Simulation summary

1. SnF3 (space group No. 12): HSE06+D3 calculated direct band gap 3.255 eV
2. Sr2ZrO4 (space group No. 55): r2SCAN rate of change of the band gap with pressure 10.6 meV/GPa, calculated V(dE_g/dV) -1.26 eV, calculated rate of change of the minimum vertical gap with the natural logarithm of volume -1.26 eV, bulk modulus B 119 GPa
3. Co4Ir (space group No. 74): r2SCAN DOS(E_F) 0.67 per eV per atom
4. silver(110)/lanthanum scandate (001): r2SCAN+rVV10 shortest interatomic distance across the interface 2.20 Å, interface dipole (ID) 0.453 eV
5. RbCu3SSe (space group No. 156): HSE06 calculated band gap E_g 2.7 eV
6. BeZnTe2 (space group Pmn21), -1.2% uniaxial strain along [001]: vdW-DF2 elastic strain energy 0.625 meV per atom, uniaxial stress (+ tensile, − compressive) -0.582 GPa
7. RuCuAl4 (space group C2/m), +3% uniaxial strain along [100], other dimensions held: r2SCAN average nearest-neighbor distance ⟨d_NN⟩ 2.595 Å, shortest Cu–neighbor distance in the first coordination shell 2.599 Å, distance from Cu to its farthest first-shell neighbor 3.171 Å
8. PdBe12 (space group No. 139): r2SCAN average Pd Bader charge -1.16 e, average Be Bader charge 1.20 e
9. Ba6AuGa2N (space group P21/c): r2SCAN ΔE_f -0.5 eV/atom
10. NaIrIn3 (space group No. 65): r2SCAN CIELAB lightness L* 79, CIELAB a* -1, color parameter b* 1, metric chroma C*_ab 1
11. MgIn2Te4 (space group P-42m): r2SCAN and r2SCAN+rVV10 (remark: signs depend on the cell's orientation) linear electrooptic coefficient r41 (electronic only) -4.78 pm/V, linear electrooptic coefficient r63 (electronic only) -4.62 pm/V
12. CuCl5 (space group No. 10): HSE06 maximum absolute local magnetic moment on Cu (atomic-sphere integration) 0.57 μB
13. CuAgGe4N6 (space group No. 38): r2SCAN+rVV10 density 6.106 g/cm^3, average nearest-neighbor distance ⟨d_NN⟩ 1.899 Å, unit-cell parameter a 36.14 Å, b-axis length 3.125 Å, cell parameter along the c axis 5.257 Å, mean distance d_avg of the 2 nearest atoms from the Ge site 2.032 Å
14. amorphous Ta2O5 on SiGe3: r2SCAN with hybrid band edges (remark: a learned potential made the glass; this method failed its lab check) conduction-edge offset (Ta2O5 minus SiGe3) 1.338 eV, valence-edge offset (barrier for holes from SiGe3 into Ta2O5) 3.524 eV
15. MgRuO4 (space group No. 13): r2SCAN cell volume per atom 11 A^3/atom
16. I41/amd YPO4(100) on F-43m HfPdSn(110): r2SCAN+rVV10 with HSE06 band edges band offset VBM(YPO4) − VBM(HfPdSn) -4.59 eV, band offset CBM(YPO4) − CBM(HfPdSn) 2.70 eV
17. Er3Pd4Al4 (space group No. 71): r2SCAN density 8.38 g/cm^3, energy relative to competing phases 32 meV per atom, D(E_F) 0.63 per eV per atom
18. TaRhPd (space group No. 107): r2SCAN average Ta Bader charge 1.54 e, average Rh Bader charge -0.82 e, average Pd Bader charge -0.72 e
19. Mg2ZrSnO6 (space group R3): r2SCAN electron mass m* in the basal (ab) plane 0.51 m0, electron effective mass along the c axis 0.70 m0
20. Cu14CoGa5S20 (space group No. 82): r2SCAN (remark: the magnetic order is undecided) magnetic moment per atom 0.0 Bohr magnetons per atom
21. SrCa2BiN (space group No. 123), antisite Bi on the N sublattice: r2SCAN+rVV10 with HSE06 band edges E_ZPL (electron capture, initial charge +1) 0.66 eV, lattice relaxation energy for electron capture by the +1 charge state 0.17 eV, emission maximum assuming radiative electron capture by a center of charge +1 0.49 eV, photoluminescence linewidth at 300 K for recombination of a conduction-band electron with the defect in charge state +1 0.22 eV
22. zirconia/CaTa interface: r2SCAN (remark: a learned potential made the glass) separated-electrode WF 2.96 eV, unrelaxed work of adhesion 3.42 J m-2
23. SrMg2ZnGe (space group No. 107): r2SCAN ε_2^inter(0.5 eV) 13, ε_2^inter(0.75 eV) 9.6, ε_2^inter(1 eV) 9.2, ε_2^inter(1.25 eV) 11, ε_2^inter(1.5 eV) 18, ε_2^inter(2 eV) 27
24. Ag4SnSe4 (space group No. 63): r2SCAN+rVV10 normalized first moment of the occupied Se 4p projected density of states about E_F -3.11 eV